Crystal & Symmetry & Method & Remark & Result \\
\hline
SnS$_{2}$/WTeS heterobilayer & - & r²SCAN+rVV10 with HSE06 band edges & this method failed a lab check: barrier for holes & valence band step from the top layer to the bottom layer 1.310 eV \\
La$_{2}$Co$_{9}$Al & Cmmm, orthorhombic & r²SCAN + spin-orbit coupling & - & orbital magnetic moment of lanthanum with spins along the a axis -0.010 Bohr magnetons \\
SrLaCuSe$_{3}$ & Cmcm, orthorhombic & HSE06 hybrid DFT & - & theoretical band gap 2.0 eV \\
CSe$_{2}$ & Pnma, orthorhombic & TASK & - & m$_{h}$* (harmonic average over directions) 1.875 mₑ \\
Y2Ti4O11 & C2/c & r2SCAN meta-GGA & - & mean onsite force constant of the yttrium atoms 186 N/m; mean onsite force constant of the titanium atoms 399 N/m; mean onsite force constant of the oxygen atoms 216 N/m \\
BiOCl (001) grown on Ta (110) & - & r²SCAN+rVV10 & an idealized interface; this method failed its lab check & static (relaxed-ion) inverse interfacial capacitance 2.2 m²/F; EOT increase with ions allowed to relax 0.8 Å \\
Rb$_{3}$NaTe$_{2}$ & Ibam, orthorhombic & r²SCAN+rVV10 & - & theoretical minimum vertical gap between the valence and conduction bands 2.31 eV; theoretical energy gap including spin-orbit interaction 2.14 eV \\
BaRhInSn & R3m, rhombohedral & r2SCAN meta-GGA & - & EFG tensor eigenvalue V$_{zz}$ for Ba -8.46 ×10²¹ V/m²; η$_{Q}$(Ba) 0.00; modulus of the barium nuclear quadrupole coupling e²Qq/h 48.3 MHz; frequency of the uppermost Ba NQR line 24.1 MHz; EFG tensor eigenvalue V$_{zz}$ for Rh 6.48 ×10²¹ V/m²; η$_{Q}$(Rh) 0.00 \\